r2SCAN+rVV10 run on C₂₈H₄₆Li₂N₄ (space group P1̄) finished: m_e* = 35.00 m0
GGA-PBEsol run on Pt2Si (space group I4/mmm), -2% uniaxial strain along [110] finished: mean density of states in a window of roughly ±0.2 eV centred on E_F = 0.239 states/eV per atom, average band velocity magnitude at E_F = 11.03 10⁵ m/s, strain energy per atom = 7.388 meV atom⁻¹, uniaxial stress (tension positive) = -7.937 GPa
r2SCAN+rVV10 run on Ca₂SI₂ (space group R3̄m) finished: E_f = -2.07 eV per atom
r2SCAN+rVV10 run on Tl2ReBr4Cl2 (space group C2/m) finished: mean Bader effective charge Q_B of Tl = 0.75 e, mean Bader effective charge Q_B of Re = 1.59 e, mean Bader effective charge Q_B of Br = -0.49 e, mean Bader effective charge Q_B of Cl = -0.58 e
r2SCAN+U run on Ba₂CuZnMn₂F₁₄ (space group C2/c) finished: total magnetic moment per atom = 0.35 μB per atom
r2SCAN+rVV10 run on C₈H₃Cl₂CuNO₄ (space group P2₁/c) finished: shear modulus of elasticity = 11.6 GPa, E = 30.0 GPa, ν = 0.30, volumetric mass density = 2.13 g/cm3, bulk modulus B = 14.6 GPa, universal elastic anisotropy (A_U) = 16
r²SCAN run on Sr₅Au₆ (space group Cmmm) finished: imaginary part of the dielectric constant due to interband transitions at 3 eV = 6.4, imaginary part of the dielectric constant due to interband transitions at 5 eV = 4.5
HSE06 run on diantimony trioxide (space group P3̄m1) finished: calculated minimum direct energy gap = 3.82 eV, calculated band gap with SOC = 3.64 eV [experimental value: Sb2O3 (orthorhombic, Pccn): optical gap 3.3 eV; Sb2O3 (phase not stated): band gap 4.2 eV]
r2SCAN+rVV10 run on C₁₀H₅ClO₃ (space group P1̄) finished: C45 = -0.4 GPa, C46 = -0.1 GPa, C56 = 1.8 GPa
r²SCAN run on HfTa₈Nb₂ (space group C2/m) finished: C44 = 57.4 GPa, C55 = 50.5 GPa, C66 = 53.4 GPa, C15 = 2.1 GPa, C25 = -0.4 GPa, C35 = 1.2 GPa
r²SCAN run on YCo₃Ga₂ (space group P6̄2m) finished: n(Y 4d) per atom summed over filled states = 2.1, occupied Y 4d band center relative to the Fermi level = -2.72 eV, n(Co 3d) per atom summed over filled states = 7.8, occupied Co 3d band center relative to the Fermi level = -2.38 eV, n(Ga 4s) per atom summed over filled states = 1.2, occupied Ga 4s band center relative to the Fermi level = -7.14 eV
MACE-MPA-0 (machine-learned potential) run on CoNi₂Cu₅ (space group C2/m) finished: minimum optical phonon frequency ω_min at the Γ point (imaginary modes negative) = 114.5 cm^-1